Computed values

r²SCAN+rVV10 predicts that RbLiThCl₆ [P3̄1c, No. 163] has a field gradient Vzz (Rb) of -1.46 ×10²¹ V/m², a field gradient's asymmetry (Rb) of 0.00, a quadrupole coupling size (Rb) of 4.72 MHz, a highest NQR line (Rb) of 2.36 MHz, a field gradient Vzz (Li) of -0.019 ×10²¹ V/m² and a field gradient's asymmetry (Li) of 0.00.